When the Al-Nb-Ru-Co compound AlNbRu4Co2 (space group Pmm2) is calculated with r2SCAN meta-GGA, the unit cell volume is 106.0 Å³, the number of atoms in the cell is 8 and the volume per atom is 13.25 Å³.

When the Nb-Co-Ir compound Nb10CoIr (space group C2/m) is calculated with rMS-RPBEl, the unit cell volume is 403.6 Å³ and the number of formula units Z is 2.

We ran DFT (PBEsol) on W2MoSi6 (tungsten molybdenum silicide) (space group C222) and found that its unit cell volume is 238.8 Å³ and its number of atoms in the cell is 18.

We ran r2SCAN meta-GGA on LaHfRh2 (space group Cmcm) and found that its unit cell volume is 329.3 Å³ and its number of atoms in the cell is 16.

We ran r2SCAN+D3(BJ) on Rb2Zn2OSe2 (space group C2/m) and found that its unit cell volume is 327.6 Å³, its number of atoms in the cell is 14 and its volume per atom is 23.40 Å³.

When PdBr2 (palladium(II) bromide) (space group P2_1/c) is calculated with rev-vdW-DF2, the unit cell volume (Z = 4) is 314.3 Å³.

We ran r2SCAN+rVV10 on Ti2CO2 (space group Cm) and found that its unit cell volume is 325.8 Å³ and its number of formula units Z is 6.

When CaCo3O6 (space group Cm) is calculated with r2SCAN meta-GGA, the unit cell volume (20 atoms) is 221.6 Å³.

When MnFe2Ni (space group P4mm) is calculated with MEAM (force field), the unit cell volume is 47.08 Å³ and the number of atoms in the cell is 4.

When the Ca-Eu-Mg-Cu compound CaEuMg4Cu4 (space group P-1) is calculated with DFT (PBEsol), the unit cell volume is 209.1 Å³ and the number of formula units Z is 1.

When the Tc-Co compound TcCo3 (space group P6_3/mmc) is calculated with r2SCAN meta-GGA, the unit cell volume is 90.80 Å³ and the number of formula units Z is 2.

When the Nb-Rh-Pd compound Nb2Rh2Pd (space group C2/m) is calculated with r2SCAN meta-GGA, the unit cell volume is 155.5 Å³ and the number of atoms in the cell is 10.

We ran DFT-LDA on MgZrIrIn (space group F-43m) and found that its unit cell volume (Z = 4) is 273.7 Å³.

We ran r2SCAN+D3(BJ) on Hf2TeOH2Br2 (space group Pm) and found that its unit cell volume (8 atoms) is 153.5 Å³ and its volume per atom is 19.19 Å³.

We ran DFT (PBEsol) on PbTiSe3 (lead titanium selenide) (space group P4mm) and found that its unit cell volume (5 atoms) is 132.4 Å³ and its volume per atom is 26.48 Å³.

We ran DFT (PBE) on half-Heusler NbIrSn and found that its unit cell volume is 242.4 Å³ and its number of formula units Z is 4.